Lu₂Ge₂O₇ (lutetium digermanate) in P-1, #2, hydrogen interstitial (Hᵢ), in the growth regime where the defect forms most readily
functional: r2SCAN with HSE06 band edges
formation energy with Fermi level at valence band top (charge +1): -2.22 eV
formation energy with Fermi level at valence band top (charge -1): 5.07 eV

VIr2Zn in P4/mmm
functional: r2SCAN
nearest neighbours (V–Ir): 2.60 Å
nearest neighbours (Ir–Zn): 2.67 Å

LaAgOTe in P4/nmm, #129, temperature: 300 K
functional: r2SCAN
frequency below which heat is carried in 100 nm grains (50%): 102 cm-1
frequency below which heat is carried in 100 nm grains (90%): 349 cm-1

Y₄Pt₃Si in Pmm2, #25
functional: r2SCAN
shear modulus: 31 GPa
Young's modulus: 85 GPa

CsKSnSe₂S in C2/m, #12
functional: r2SCAN+rVV10 shifted to the HSE06 gap
refractive index at long wavelengths: 2.06
electronic permittivity: 4.25
refractive index at 589 nm: 2.17
birefringence at long wavelengths: 0.172
birefringence at 589 nm: 0.209
Abbe number: 12

AuI (aurous iodide) in P4₂/ncm, #138
functional: HSE06
computed band gap: 2.20 eV

ScAlSe3 in Pnma
functional: r2SCAN+rVV10
electron mass (along b): 1.1 m_e
electron mass (along a): 2.0 m_e
electron mass (along c): 3.5 m_e

Al3Ca on amorphous ZrO2
functional: r2SCAN
remark: a learned potential made the glass; this method failed a lab check: effective work function on HfO₂
effective work function: 3.56 eV

Co₂NiSn₃(0 1 0) surface in Cmmm, #65
functional: r2SCAN
work function: 4.42 eV

KrF₂ (211)/XeF₂ (110) heterojunction
functional: r2SCAN+rVV10 with HSE06 band edges
valence offset (film less substrate): -1.77 eV
conduction offset (film less substrate): -1.01 eV

La₆Bi₂PTe₃ in C2/m, #12
functional: r2SCAN+rVV10
band centre from the Fermi level (filled shells, Te 5p): -3.71 eV

Li₂CeAgBi₂ in P-3m1, #164
functional: HSE06
computed band gap: 0.37 eV

RuCo2NiSi8 in P4/mmm
functional: r2SCAN
formation energy: -0.38 eV/atom

La₃Cu₃Zn in Cmcm, #63
functional: r2SCAN
interband ε2 (3 eV): 7.3
interband ε2 (5 eV): 5.9

LiIn in Fd-3m, #227
functional: r2SCAN
colour CIELAB (L*): 82
colour CIELAB (a*): 0.00
colour CIELAB (b*): -5
colour CIELAB (C*): 5

LiDySn in P6₃mc, #186
functional: r2SCAN
nearest neighbours (Li–Sn): 2.70 Å
nearest neighbours (Li–Dy): 3.10 Å

LaYO₃ (100)/Ba₂ZnO₃ (001) heterojunction
functional: r2SCAN+rVV10 with HSE06 band edges
valence offset (film less substrate): 0.04 eV
conduction offset (film less substrate): 1.92 eV

RbLiTcBr₆ in P-31c, #163
functional: r2SCAN+rVV10
mean Bader charge (Rb): 0.87 e
mean Bader charge (Li): 0.91 e
mean Bader charge (Tc): 1.45 e
mean Bader charge (Br): -0.54 e

YScRhZn in F-43m, #216
functional: r2SCAN
plasma frequency: 5.44 eV
rms Fermi velocity: 6.18 ×10⁵ m/s
resistivity times mean free path: 10.5 ×10⁻¹⁶ Ω m²

LiUNbO₆ in P2₁/c, #14
functional: r2SCAN
energy above hull: 0.0 meV/atom
cohesive energy: 6.40 eV/atom
density: 5.89 g/cm³
formation energy with spin-orbit coupling: -3.022 eV/atom

Ca₅Rh₁₄B₁₀(1 1 3) surface in Fmmm, #69
functional: r2SCAN
work function: 3.72 eV

Ca₂ZrO₄ in Pbam, #55, chlorine atom occupying an oxygen lattice site (ClO), Wyckoff site 4g, x = 0.23, y = 0.04, z = 0
functional: r2SCAN with HSE06 band edges
remark: further charges may be stable
transition level above valence band (+1/0): 4.74 eV
transition level below conduction band (+1/0): 0.73 eV

Ta₆NbMo₅ in Cmmm, #65
functional: r2SCAN
wavelength (dip in reflectance): 510 nm
reflectance (dip in reflectance): 49 %

amorphous Sb22Ge8Te70
functional: r2SCAN+rVV10
remark: a learned potential made the glass
density: 5.750 g/cm³
Young's modulus: 20.640 GPa
mean coordination: 2.593
mean bond length: 2.844 Å
formation energy: 0.035 eV/atom